Simulation summary

At the r²SCAN+rVV10 level, Bi₃SbS₆ in P2₁/m, #11 shows a unit-cell volume (Z = 2) of 519.0 Å³.
At the DFT-HSE06 level, double perovskite Ba₂ScSbO₆ shows a unit-cell volume of 551.4 Å³ and a number of formula units Z of 4.
According to MS2, InGaN2 in P3m1 has a unit-cell volume of 54.50 Å³ and a number of atoms in the cell of 4.
At the r²SCAN+SOC level, LaYPd₂ intermetallic in Fm3̄m, #225 shows a unit-cell volume (16 atoms) of 370.2 Å³.